DFT results

Q: What does r²SCAN+rVV10 give for monolayer WSi2N4 on graphite?
A: The W_ad (unrelaxed) is 0.365 J/m2, the vertical distance between the monolayer and the surface is 3.295 Å, the WF of the contact is 4.311 eV and the VL shift on addition of the two-dimensional layer is 0.145 eV.

Task: estimate the r²SCAN result for TaMo3 (P4/nmm).
Answer: heat of formation -0.14 eV atom⁻¹

Task: estimate the HSE result for Tl2CeSnTe4 (P2/m).
Answer: largest magnitude of the magnetisation integrated over one Ce-centred atomic sphere 1.01 Bohr magnetons

Task: estimate the r²SCAN result for SrY4Mg5 (P4/mmm).
Answer: heat of formation -0.09 eV atom⁻¹

Task: estimate the r²SCAN with HSE06 band edges result for antisite Ca on the Zn sublattice (CaZn) in garnet-type Ca3Zn3Te2O12.
Answer: zero-phonon line energy E_ZPL for capture of an electron by the defect with charge +1 3.48 eV, reorganisation energy λ for electron capture by a centre of charge +1 1.16 eV, mean energy of the phonons coupled to electron capture by a center of charge +1 55 meV, lower bound on the Huang–Rhys factor S for electron capture in charge state +1 21.0, classical CC-diagram barrier to nonradiative electron trapping by a defect of charge +1 1.16 eV and E_em (radiative e⁻ capture, initial charge +1) 2.32 eV

Q: What does r²SCAN+rVV10 give for CaMgSnAs2 (Cmc21)?
A: The magnitude of e²qQ/h at the Mg site is 1.14 MHz, the highest Mg NQR frequency is 0.301 MHz, the EFG tensor eigenvalue V_zz for Sn is -15.1 ×10²¹ V/m² and the Sn-site field-gradient asymmetry parameter is 0.20.

Task: estimate the r²SCAN+rVV10 result for the Au(001)–NaCl(001) interface (remark: this method failed a lab check: a work of adhesion's change between two substrates).
Answer: work of separation 0.44 J/m2, adhesion energy W_ad (capped at twice the metal's surface energy) 0.44 J/m2 and wetting angle 133 degrees

Task: estimate the r²SCAN result for Y3Co2Zn4 (C2/m).
Answer: orbital-resolved DOS at E_F for Y 4d (eV⁻¹ per Y atom) 0.62, orbital-resolved DOS at E_F for Co 3d (eV⁻¹ per Co atom) 0.54 and orbital-resolved DOS at E_F for Zn 3d (eV⁻¹ per Zn atom) 0.009

Task: estimate the r²SCAN result for FeAl3Si2(010) surface (Pbcn) (terminated by Si over Al).
Answer: γ_surf 1.50 J/m2

Task: estimate the the study of a defect (r²SCAN, along one configuration coordinate) result for Mg substituting for Al (MgAl) in aluminum nitride (AlN).
Answer: full width at half-maximum (FWHM) of the defect-related PL band at 300 K 0.56 eV and Huang-Rhys factor of the defect 8.5

Task: estimate the r²SCAN+rVV10 result for Tl3Ac2PuS6 (C2/m).
Answer: closest Pu–S contact distance 2.82 Å, closest Ac–S contact distance 2.98 Å and closest Tl–S contact distance 3.21 Å

Task: estimate the r²SCAN result for V3FeRu2 (Cmmm).
Answer: avg. Bader vol. (V) 9.7 Å3, avg. Bader vol. (Fe) 13.2 Å3 and avg. Bader vol. (Ru) 17.8 Å3

Q: What does r²SCAN+U give for TlAg2UCl8 (P-1)?
A: The average electron effective mass is 19.00 mₑ.

Task: estimate the r²SCAN result for Y2Rh3IrSi4 (P-4m2).
Answer: imaginary part of the interband dielectric function at 0.5 eV 39, imaginary part of the interband dielectric function at 0.75 eV 35, imaginary part of the interband dielectric function at 1 eV 34, imaginary part of the interband dielectric function at 1.25 eV 23, imaginary part of the interband dielectric function at 1.5 eV 20 and imaginary part of the interband dielectric function at 2 eV 16

Task: estimate the r²SCAN + SOC result for Ti4FeRh5 (P4/mmm).
Answer: anisotropy constant K -0.38 MJ/m³, MAE -0.34 meV per magnetic atom and spin magnetization 0.27 T

Task: estimate the r²SCAN result for TbFe2B2 (I4/mmm).
Answer: closest Fe–B contact distance 2.06 Å and closest Tb–B contact distance 2.83 Å